## Ge2Se3 [R-3m]
r2SCAN meta-GGA results
conventional cell volume (hexagonal axes, Z = 3): 344.2 Å³
volume per atom: 22.95 Å³

## BaLaSb [I4/mmm]
r2SCAN meta-GGA results
conventional cell volume: 464.0 Å³
number of atoms in the cell: 12

## rhombohedral Tc3Sc2Si [No. 166]
r2SCAN meta-GGA results
conventional cell volume (hexagonal axes, Z = 3): 293.4 Å³

## tetragonal AlHg2CuTe4 [No. 121]
HSE06 hybrid DFT results
conventional cell volume (16 atoms): 500.7 Å³

## tetragonal Al2CuIr [No. 123]
DFT (PBEsol) results
conventional cell volume: 52.60 Å³
number of formula units Z: 1

## orthorhombic GaCo2Sc6 [No. 71]
r2SCAN meta-GGA results
conventional cell volume (36 atoms): 696.2 Å³

## orthorhombic AlAgS2 [No. 33]
MACE-MPA-0 (machine-learned potential) results
conventional cell volume (Z = 4): 351.0 Å³

## monoclinic BiCsF4 [No. 4]
rev-vdW-DF2 results
conventional cell volume (Z = 2): 277.6 Å³

## monoclinic Al2Ga4As3NP2 [No. 5]
DFT (PBE) results
conventional cell volume: 482.5 Å³
number of formula units Z: 2
volume per atom: 20.10 Å³

## orthorhombic YBaSi4 [No. 55]
r2SCAN meta-GGA results
conventional cell volume: 549.4 Å³
number of formula units Z: 4
volume per atom: 22.89 Å³

## tetragonal CrTiSi [No. 129]
r2SCAN meta-GGA results
conventional cell volume: 86.46 Å³
number of formula units Z: 2

## InGa2Sb2Bi [P3m1]
DFT (PBEsol) results
conventional cell volume (Z = 1): 189.7 Å³

## trigonal ScTeI [No. 156]
r2SCAN+D3(BJ) results
conventional cell volume (Z = 1): 99.84 Å³
volume per atom: 33.28 Å³

## tetragonal Al2Zn2Sr [No. 139]
DFT (PBEsol) results
conventional cell volume: 199.4 Å³
number of formula units Z: 2

## rhombohedral Mo3S7Br4 [No. 166]
r2SCAN+D4 results
conventional cell volume (hexagonal axes): 2362 Å³
number of formula units Z: 6

## tetragonal KRbSe [No. 129]
HSE06 hybrid DFT results
conventional cell volume (6 atoms): 226.7 Å³

## tetragonal Al5NiY [No. 123]
BLYP results
conventional cell volume: 127.1 Å³
number of formula units Z: 1

## YHfRu2 [P4/mmm]
HSE06 hybrid DFT results
conventional cell volume (Z = 1): 72.06 Å³

## orthorhombic La4P3Cl [No. 65]
r2SCAN+rVV10 results
conventional cell volume (16 atoms): 432.3 Å³

## monoclinic HfAuRbTe3 [No. 11]
r2SCAN+rVV10 results
conventional cell volume (Z = 2): 375.0 Å³

## In2GaSiSe3 [P-3m1]
HSE06+D3 results
conventional cell volume (Z = 2): 357.3 Å³

## cubic Zn2AgPd [No. 225]
N12 results
conventional cell volume (Z = 4): 235.3 Å³

## rhombohedral GaMg3La4 [No. 166]
DFT (PBEsol) results
conventional cell volume (hexagonal axes, Z = 3): 683.3 Å³

## cubic SnInSc6C2 [No. 225]
PET-OMAD-S (machine-learned potential) results
conventional cell volume: 724.4 Å³
number of formula units Z: 4

## tetragonal GeSnO4 [No. 115]
rigid-ion Morse (force field) results
conventional cell volume: 67.90 Å³
number of formula units Z: 1

## cubic CoVTi2 [No. 216]
r2SCAN meta-GGA results
conventional cell volume: 228.0 Å³
number of formula units Z: 4

## YCo5P2 [Immm]
r2SCAN meta-GGA results
conventional cell volume (16 atoms): 199.8 Å³
volume per atom: 12.49 Å³

## trigonal LuBaO6Cl [No. 149]
r2SCAN meta-GGA results
conventional cell volume (9 atoms): 132.9 Å³

## triclinic AuZrBr6 [No. 2]
HSE06+D3(BJ) results
conventional cell volume (Z = 1): 227.4 Å³

## tetragonal Ag5Pt [No. 123]
r2SCAN meta-GGA results
conventional cell volume (6 atoms): 101.2 Å³

## orthorhombic Al2Ga2PSbAs2 [No. 42]
MS2 results
conventional cell volume: 757.1 Å³
number of formula units Z: 4

## NbWCN [Pmma]
DFT (PBE) results
conventional cell volume: 84.20 Å³
number of atoms in the cell: 8